First-principles data

Crystal & Space group & Functional & Result \\
\hline
CaAuZn2Ga & I4mm & MGGAC & density of states within about 0.2 eV of the Fermi level 0.444 states/eV per atom \\
Nb2Se & P4/nmm & r²SCAN+rVV10 & nearest neighbours (Nb–Se) 2.66 Å \\
Li$_2$BaPt & R3m, no. 160 & DFT (r2SCAN) & spin polarisation of the current, negative for the minority spin 0.00 %; lowest plasma frequency of any direction 2.03 eV; highest plasma frequency of any direction 2.07 eV; resistivity times mean free path 47.7 10⁻¹⁶ Ω m²; resistivity times mean free path, along the best axis 45.7 10⁻¹⁶ Ω m²; resistivity times mean free path, along the worst axis 52.2 10⁻¹⁶ Ω m² \\
Ta$_2$MnB$_2$ & Immm, no. 71 & DFT (r2SCAN) & mean interband ε2 from 800 to 2500 nm 41 \\